First-principles data

formula  space group  case  method  remark  result
monoclinic F6SnZr  P2/c, No. 13  holes  r²SCAN + SOC  -  highest power factor normalised by the relaxation time at 300 K 7.6 ×10¹⁰ W/(m K² s); highest power factor normalised by the relaxation time at 600 K 17 ×10¹⁰ W/(m K² s); highest power factor normalised by the relaxation time at 900 K 22 ×10¹⁰ W/(m K² s)
rutile F2Zn  P42/mnm, No. 136  n-type carriers  r²SCAN + SOC  -  highest power factor normalised by the relaxation time at 300 K 2.8 ×10¹⁰ W/(m K² s); highest power factor normalised by the relaxation time at 600 K 7.9 ×10¹⁰ W/(m K² s); highest power factor normalised by the relaxation time at 900 K 14 ×10¹⁰ W/(m K² s)
tetragonal ClGa4La3  I4/mcm, No. 140  holes  HSE06 + SOC  -  highest power factor normalised by the relaxation time at 900 K 0.012 ×10¹⁰ W/(m K² s)
lizardite-1T (H4Mg3O9Si2)  -  holes  r²SCAN + SOC  -  highest power factor normalised by the relaxation time at 300 K 17 ×10¹⁰ W/(m K² s); highest power factor normalised by the relaxation time at 600 K 30 ×10¹⁰ W/(m K² s); highest power factor normalised by the relaxation time at 900 K 37 ×10¹⁰ W/(m K² s)
rock-salt PbPo  -  holes  HSE06 + SOC  -  peak thermoelectric power factor per relaxation time at 300 K for a thermopower magnitude of 100 μV/K or more 48 ×10¹⁰ W/(m K² s)
orthorhombic Cd2MgS3  Cmc21, No. 36  holes  HSE06 + SOC  -  highest power factor normalised by the relaxation time at 300 K 12 ×10¹⁰ W/(m K² s); highest power factor normalised by the relaxation time at 600 K 33 ×10¹⁰ W/(m K² s); highest power factor normalised by the relaxation time at 900 K 50 ×10¹⁰ W/(m K² s)
tetragonal BaCdFSb  P4/nmm, No. 129  holes  HSE06 + SOC  -  highest power factor normalised by the relaxation time at 300 K 5.3 ×10¹⁰ W/(m K² s); highest power factor normalised by the relaxation time at 600 K 16 ×10¹⁰ W/(m K² s); highest power factor normalised by the relaxation time at 900 K 30 ×10¹⁰ W/(m K² s)
orthorhombic Ba2InO5Y  Cmc21, No. 36  holes  HSE06 + SOC  The holes are so heavy that they may hop rather than move in bands, which the calculation assumes  highest power factor normalised by the relaxation time at 600 K 8.1 ×10¹⁰ W/(m K² s); highest power factor normalised by the relaxation time at 900 K 9.0 ×10¹⁰ W/(m K² s)
triclinic K2Zn(H2P2O7)2·2H2O  P-1, No. 2  holes  r²SCAN + SOC  The holes are so heavy that they may hop rather than move in bands, which the calculation assumes  highest power factor normalised by the relaxation time at 300 K 4.2 ×10¹⁰ W/(m K² s); highest power factor normalised by the relaxation time at 600 K 3.8 ×10¹⁰ W/(m K² s); highest power factor normalised by the relaxation time at 900 K 3.7 ×10¹⁰ W/(m K² s)
monoclinic F2In  C2/c, No. 15  n-type carriers  r²SCAN + SOC  -  highest power factor normalised by the relaxation time at 300 K 3.1 ×10¹⁰ W/(m K² s); highest power factor normalised by the relaxation time at 600 K 8.5 ×10¹⁰ W/(m K² s); highest power factor normalised by the relaxation time at 900 K 15 ×10¹⁰ W/(m K² s)
tetragonal Ag2CaSiTe4  I-42m, No. 121  holes  r²SCAN + SOC  -  highest power factor normalised by the relaxation time at 300 K 9.1 ×10¹⁰ W/(m K² s); highest power factor normalised by the relaxation time at 600 K 26 ×10¹⁰ W/(m K² s); highest power factor normalised by the relaxation time at 900 K 38 ×10¹⁰ W/(m K² s)
monoclinic Au2F8Zn  P21/c, No. 14  holes  r²SCAN + SOC  The holes are so heavy that they may hop rather than move in bands, which the calculation assumes  highest power factor normalised by the relaxation time at 300 K 15 ×10¹⁰ W/(m K² s); highest power factor normalised by the relaxation time at 600 K 18 ×10¹⁰ W/(m K² s); highest power factor normalised by the relaxation time at 900 K 18 ×10¹⁰ W/(m K² s)
tetragonal Ba2F6Zn  I4/mmm, No. 139  holes  HSE06 + SOC  -  highest power factor normalised by the relaxation time at 300 K 24 ×10¹⁰ W/(m K² s); highest power factor normalised by the relaxation time at 600 K 33 ×10¹⁰ W/(m K² s); highest power factor normalised by the relaxation time at 900 K 37 ×10¹⁰ W/(m K² s)
hexagonal GeSe  -  n-type carriers  HSE06 + SOC  -  peak thermoelectric power factor per relaxation time at 600 K for a thermopower magnitude of 100 μV/K or more 52 ×10¹⁰ W/(m K² s)
monoclinic O5V2  P21/c, No. 14  n-type carriers  HSE06 + SOC  -  peak thermoelectric power factor per relaxation time at 300 K for a thermopower magnitude of 100 μV/K or more 11 ×10¹⁰ W/(m K² s)
monoclinic CuLaSTe  P21/c, No. 14  holes  r²SCAN + SOC  The undoped crystal's own electrons and holes change the coefficient by 10 μV/K or more up to 10¹⁸ per cm³ at 600 K and up to 10¹⁹ at 900 K, and the second set's often at heavier doping and lower temperature too. Those values hang on the gap, and on giving electrons and holes the same relaxation time. r2SCAN usually makes a gap too narrow. HSE06 gives these bands a gap of 0.87 eV  peak thermoelectric power factor per relaxation time at 300 K for a thermopower magnitude of 100 μV/K or more 2.5 ×10¹⁰ W/(m K² s)
Cu2HgSnTe3S  Cm  holes  r²SCAN + SOC  The undoped crystal's own electrons and holes change the coefficient by 10 μV/K or more up to 10²⁰ per cm³ at 300 K, up to 10²⁰ at 600 K and up to 10²⁰ at 900 K, and the second set's often at heavier doping and lower temperature too. Those values, of which some even have their sign reversed, hang on the overlap, and on giving electrons and holes the same relaxation time. r2SCAN can close a real gap. HSE06 gives these bands a gap of 0.25 eV  highest power factor normalised by the relaxation time at 300 K 7.2 ×10¹⁰ W/(m K² s); highest power factor normalised by the relaxation time at 600 K 26 ×10¹⁰ W/(m K² s); highest power factor normalised by the relaxation time at 900 K 45 ×10¹⁰ W/(m K² s)
orthorhombic CoPS  Pbca, No. 61  holes  r²SCAN + SOC  The undoped crystal's own electrons and holes change the coefficient by 10 μV/K or more up to 10¹⁸ per cm³ at 900 K, and the second set's often at heavier doping and lower temperature too. Those values hang on the gap, and on giving electrons and holes the same relaxation time. r2SCAN usually makes a gap too narrow. HSE06 gives these bands a gap of 1.88 eV  highest power factor normalised by the relaxation time at 300 K 11 ×10¹⁰ W/(m K² s); highest power factor normalised by the relaxation time at 600 K 29 ×10¹⁰ W/(m K² s); highest power factor normalised by the relaxation time at 900 K 43 ×10¹⁰ W/(m K² s)
cubic AgMgSb  F-43m, No. 216  holes  HSE06 + SOC  -  highest power factor normalised by the relaxation time at 300 K 0.53 ×10¹⁰ W/(m K² s); highest power factor normalised by the relaxation time at 600 K 2.2 ×10¹⁰ W/(m K² s); highest power factor normalised by the relaxation time at 900 K 4.8 ×10¹⁰ W/(m K² s)
monoclinic Ba2Cu2S5Zr  C2/m, No. 12  holes  r²SCAN + SOC  The undoped crystal's own electrons and holes change the coefficient by 10 μV/K or more up to 10¹⁹ per cm³ at 600 K and up to 10²⁰ at 900 K, and the second set's often at heavier doping and lower temperature too. Those values, of which some even have their sign reversed, hang on the gap, and on giving electrons and holes the same relaxation time. r2SCAN usually makes a gap too narrow. HSE06 gives these bands a gap of 0.95 eV  highest power factor normalised by the relaxation time at 300 K 7.3 ×10¹⁰ W/(m K² s); highest power factor normalised by the relaxation time at 600 K 20 ×10¹⁰ W/(m K² s); highest power factor normalised by the relaxation time at 900 K 32 ×10¹⁰ W/(m K² s)
orthorhombic BiO6Sr2V  Cmc21, No. 36  n-type carriers  HSE06 + SOC  -  highest power factor normalised by the relaxation time at 300 K 10 ×10¹⁰ W/(m K² s); highest power factor normalised by the relaxation time at 600 K 16 ×10¹⁰ W/(m K² s); highest power factor normalised by the relaxation time at 900 K 18 ×10¹⁰ W/(m K² s)
KNO3-IV  -  n-type carriers  HSE06 + SOC  The electrons are so heavy that they may hop rather than move in bands, which the calculation assumes  highest power factor normalised by the relaxation time at 300 K 13 ×10¹⁰ W/(m K² s); highest power factor normalised by the relaxation time at 600 K 17 ×10¹⁰ W/(m K² s); highest power factor normalised by the relaxation time at 900 K 16 ×10¹⁰ W/(m K² s)
monoclinic Ca6SSe5  C2/m, No. 12  n-type carriers  r²SCAN + SOC  -  highest power factor normalised by the relaxation time at 300 K 11 ×10¹⁰ W/(m K² s); highest power factor normalised by the relaxation time at 600 K 29 ×10¹⁰ W/(m K² s); highest power factor normalised by the relaxation time at 900 K 50 ×10¹⁰ W/(m K² s)
tetragonal Cl6Cs2HgPd  I4/mmm, No. 139  holes  HSE06 + SOC  -  highest power factor normalised by the relaxation time at 300 K 9.0 ×10¹⁰ W/(m K² s); highest power factor normalised by the relaxation time at 600 K 21 ×10¹⁰ W/(m K² s); highest power factor normalised by the relaxation time at 900 K 31 ×10¹⁰ W/(m K² s)